Calculations on orthorhombic MoP [Cmcm, #63] with r2SCAN meta-GGA yield a unit-cell volume (Z = 4) of 112.0 Å³.
Calculations on NaCa2OsO6 [P21/c] with r2SCAN meta-GGA yield a unit cell volume (Z = 2) of 248.0 Å³ and a volume per atom of 12.40 Å³.
Calculations on orthorhombic CaZn₂BiSb [Pmmm, #47] with DFT (PBEsol) yield a cell volume V (5 atoms) of 140.6 Å³.
With DFT (PBEsol), we obtain for cubic Hf₂GeN₄ [Fd3̄m, #227] a unit cell volume of 675.4 Å³ and a number of atoms in the cell of 56.
With rMS-RPBEl, we obtain for tetragonal W₃Si₂ [P4/mbm, #127] a cell volume of 143.0 Å³ and a number of formula units Z of 2.
Calculations on orthorhombic Y₃SbS₂ [Immm, #71] with DFT (PBEsol) yield a conventional cell volume (Z = 2) of 277.6 Å³.
With DFT (PBEsol), we obtain for tetragonal RbCdBrCl₂ [P4/mbm, #127] a cell volume V (Z = 2) of 283.2 Å³ and a volume per atom of 28.32 Å³.
Calculations on hexagonal La₂O₃ [P3̄m1, #164] with PET-OMAD-S (machine-learned potential) (remark: doubtful: it relaxed to a cell whose proportions differ from the given one's by over 8%) yield a volume of the unit cell (Z = 1) of 79.17 Å³.
With SevenNet-0 (machine-learned potential), we obtain for monoclinic PdCo₃Ni₃AgIn₄ [Pm, #6] a cell volume of 202.1 Å³ and a number of atoms in the cell of 12.
With r2SCAN+rVV10, we obtain for triclinic C₁₆H₁₂AgClN₂O₄S [P1̄, #2] a volume of the conventional unit cell (74 atoms) of 798.5 Å³ and a volume per atom of 10.79 Å³.
Calculations on tetragonal Ba₄SnSb₄ [P4₂/nmc, #137] with r2SCAN+rVV10 yield a unit-cell volume (Z = 2) of 739.3 Å³ and a volume per atom of 41.07 Å³.
With r2SCAN meta-GGA, we obtain for cubic PdSi₆₄ [P4̄3m, #215] a volume of the unit cell of 1299 Å³ and a number of atoms in the cell of 65.
Calculations on Mg3Pd20Si6 [F-43m] with r2SCAN meta-GGA yield a cell volume (116 atoms) of 1777 Å³.
Calculations on tetragonal Sc₂NiIn [P4/mmm, #123] with r2SCAN meta-GGA yield a unit cell volume of 75.89 Å³ and a number of formula units Z of 1.
With optB86b-vdW, we obtain for monoclinic NaInO [C2/m, #12] a unit-cell volume of 211.2 Å³ and a number of atoms in the cell of 12.
With r2SCAN meta-GGA, we obtain for orthorhombic InAg₂Bi [Pmmn, #59] a unit-cell volume of 190.2 Å³ and a number of atoms in the cell of 8.